Computed values

At the r2SCAN level, CaNi2As2 (P4/nmm) shows a Ca 3d partial density of states at the Fermi level per eV per Ca atom of 0.28, a Ni 3d partial density of states at the Fermi level per eV per Ni atom of 0.73, an As 4s partial density of states at the Fermi level per eV per As atom of 0.056 and an As 4p partial density of states at the Fermi level per eV per As atom of 0.40.
At the r2SCAN level, Ca11Au4Sn9 (Cmmm) shows a Ca 3d partial density of states at the Fermi level per eV per Ca atom of 0.27, an Au 5d partial density of states at the Fermi level per eV per Au atom of 0.044, a Sn 5s partial density of states at the Fermi level per eV per Sn atom of 0.041 and a Sn 5p partial density of states at the Fermi level per eV per Sn atom of 0.42.
According to r2SCAN, Ti8CuC4 (C2/m) has a Ti 3d partial density of states at the Fermi level per eV per Ti atom of 0.78, a Cu 3d partial density of states at the Fermi level per eV per Cu atom of 0.11 and a C 2p partial density of states at the Fermi level per eV per C atom of 0.057.
At the r2SCAN level, BaCuSi2 (Pmmn) shows a Ba 5d partial density of states at the Fermi level per eV per Ba atom of 0.46, a Cu 3d partial density of states at the Fermi level per eV per Cu atom of 0.075 and a Si 3p partial density of states at the Fermi level per eV per Si atom of 0.24.
At the r2SCAN level, ZrWGe (Pnma) shows a Zr 4d partial density of states at the Fermi level per eV per Zr atom of 0.51, a W 5d partial density of states at the Fermi level per eV per W atom of 0.49, a Ge 4s partial density of states at the Fermi level per eV per Ge atom of 0.007 and a Ge 4p partial density of states at the Fermi level per eV per Ge atom of 0.078.
At the r2SCAN level, Sc6Zr3In (P21/m) shows a Sc 3d partial density of states at the Fermi level per eV per Sc atom of 0.71, a Zr 4d partial density of states at the Fermi level per eV per Zr atom of 0.76, an In 5s partial density of states at the Fermi level per eV per In atom of 0.030 and an In 5p partial density of states at the Fermi level per eV per In atom of 0.23.
At the r2SCAN level, SrAu2Sn2 (P4/nmm) shows a Sr 4d partial density of states at the Fermi level per eV per Sr atom of 0.33, an Au 5d partial density of states at the Fermi level per eV per Au atom of 0.097, a Sn 5s partial density of states at the Fermi level per eV per Sn atom of 0.070 and a Sn 5p partial density of states at the Fermi level per eV per Sn atom of 0.46.
According to r2SCAN, Zr2CoAl3 (R-3m) has a Zr 4d partial density of states at the Fermi level per eV per Zr atom of 0.97, a Co 3d partial density of states at the Fermi level per eV per Co atom of 0.56 and an Al 3p partial density of states at the Fermi level per eV per Al atom of 0.16.
At the r2SCAN level, ScMo (P4/nmm) shows a Sc 3d partial density of states at the Fermi level per eV per Sc atom of 0.61 and a Mo 4d partial density of states at the Fermi level per eV per Mo atom of 0.49.
According to r2SCAN, Ag2ZrSn (P4/mmm) has an Ag 4d partial density of states at the Fermi level per eV per Ag atom of 0.049, a Zr 4d partial density of states at the Fermi level per eV per Zr atom of 0.95, a Sn 5s partial density of states at the Fermi level per eV per Sn atom of 0.006 and a Sn 5p partial density of states at the Fermi level per eV per Sn atom of 0.19.
According to r2SCAN, ScCo3Ge2 (C2/m) has a Sc 3d partial density of states at the Fermi level per eV per Sc atom of 0.38, a Co 3d partial density of states at the Fermi level per eV per Co atom of 0.52, a Ge 4s partial density of states at the Fermi level per eV per Ge atom of 0.019 and a Ge 4p partial density of states at the Fermi level per eV per Ge atom of 0.19.
At the r2SCAN level, TiRhAl (P63/mmc) shows a Ti 3d partial density of states at the Fermi level per eV per Ti atom of 0.67, a Rh 4d partial density of states at the Fermi level per eV per Rh atom of 0.32 and an Al 3p partial density of states at the Fermi level per eV per Al atom of 0.20.